Task: estimate the DFT (PBEsol) result for Ge4 Ti4 V1 Zr3 in I-42m, #121.
Answer: density ρ 6.529 g/cm³, average distance from each atom to its closest neighbor 2.610 Å, unit-cell parameter a 5.295 Å, c-axis length 14.63 Å, mean V–neighbor distance (8 nearest neighbors) 2.698 Å and mean Zr–neighbor distance (8 nearest neighbors) 2.729 Å

Task: estimate the r2SCAN+rVV10 result for Na1 P2 S6 Tb1 in P-1, #2.
Answer: density ρ 3.28 g/cm³ and signed distance to the hull of all other phases (positive above) -34 meV/atom